DFT results

compound; symmetry; functional; result
Ni2HgGa; P42/mmc; r²SCAN; volume of the unit cell (16 atoms) 219.4 Å³
Sc4NiIr2; R-3m; r²SCAN; cell volume V (hexagonal axes, Z = 3) 384.1 Å³
CsLaTh2O6; P-3m1; HSE; "unit cell volume 174.9 Å³; number of atoms in the cell 10"
ZrHfSe4; P-4m2; PW91; "unit-cell volume 144.6 Å³; number of atoms in the cell 6"
MgZn3O4; Amm2; rigid-ion Morse (force field); unit cell volume (16 atoms) 196.2 Å³
LaCe2YP4; P2/m; r²SCAN; unit cell volume (Z = 1) 205.2 Å³
Co2PtCu; R-3m; r²SCAN; volume of the conventional unit cell (hexagonal axes, Z = 36) 1757 Å³
LaGaTe3; P3m1; PBE+D3(BJ); "volume of the unit cell 172.0 Å³; number of formula units Z 1"